{"compound": "hexagonal close-packed Ni", "method": "r2SCAN", "Vzz at the Ni nucleus [×10²¹ V/m²]": -1.18, "quadrupole asymmetry parameter for nickel": 0.00, "Ni NQCC (absolute value) [MHz]": 4.63, "highest Ni NQR frequency [MHz]": 2.32}
{"compound": "HgTe", "space_group": "P42/mnm", "method": "PBEsol", "enthalpy of formation [eV atom⁻¹]": -0.10, "experiment": "HgTe (F-43m): formation enthalpy = -7.6 kcal/mol (298 K)"}
{"compound": "Cu2GaF6", "space_group": "Pnnm, #58", "method": "r2SCAN+U", "3d orbital population per Cu atom (occupied states)": 9.5, "centre of gravity of the occupied Cu 3d states with respect to the top of the valence band [eV]": -2.84, "4s orbital population per Ga atom (occupied states)": 0.4, "centre of gravity of the occupied Ga 4s states with respect to the top of the valence band [eV]": -9.18, "4p orbital population per Ga atom (occupied states)": 0.5, "centre of gravity of the occupied Ga 4p states with respect to the top of the valence band [eV]": -7.28}
{"compound": "Rb2CeCuF8", "space_group": "P-1, #2", "method": "HSE06", "calculated energy band gap [eV]": 3.14}
{"compound": "Zn2TeS", "space_group": "I-42d, #122", "method": "HSE06", "calculated lowest direct bandgap [eV]": 2.51, "calculated E_gap with SO coupling [eV]": 2.37, "experiment": "ZnS0.5Te0.5 (alloy): band gap = 2.36 eV"}
{"compound": "K2ZrI2Br4", "space_group": "C2/m, #12", "method": "r2SCAN+rVV10", "Vzz at the Br nucleus [×10²¹ V/m²]": 10.9, "quadrupole asymmetry parameter for bromine": 0.09, "Br NQCC (absolute value) [MHz]": 81.1, "highest Br NQR frequency [MHz]": 40.6}
{"compound": "RbAu2Pb2", "space_group": "C2/m, #12", "method": "r2SCAN", "mean atoms-in-molecules (AIM) basin volume for Rb [Å3]": 29.0, "mean atoms-in-molecules (AIM) basin volume for Au [Å3]": 28.6, "mean atoms-in-molecules (AIM) basin volume for Pb [Å3]": 34.1}
{"compound": "W3Pt6CoCu2", "space_group": "Cmmm, #65", "method": "HISS", "magnetic moment per atom [μ_B/atom]": 0.18}
{"compound": "C24H38Si2", "space_group": "P-1", "method": "r2SCAN+rVV10", "bulk modulus [GPa]": 11}
{"compound": "Hf2TaAu", "space_group": "P4/mmm, #123", "system": "neutral Ta-on-Hf antisite (TaHf), cell size N_atoms = 32", "method": "r2SCAN", "average DOS within approximately ±0.4 eV of the Fermi level [states/eV per atom]": 0.827}
{"compound": "Ge5F12", "space_group": "P21/c, #14", "method": "r2SCAN+rVV10 and r2SCAN", "ν of the strongest IR band [cm-1]": 506, "IIR of the strongest band [km/mol]": 848, "total integrated IR intensity [km/mol]": 6255, "max. polar LO freq. [cm-1]": 693}
{"compound": "BaMgAsF", "space_group": "P4/nmm, #129", "system": "electrons", "method": "HSE06 with spin–orbit coupling", "S at carrier concentration 1e+18 cm⁻³ and T = 900 K [μV K⁻¹]": -554, "S at carrier concentration 1e+19 cm⁻³ and T = 900 K [μV K⁻¹]": -357, "S at carrier concentration 1e+20 cm⁻³ and T = 900 K [μV K⁻¹]": -177}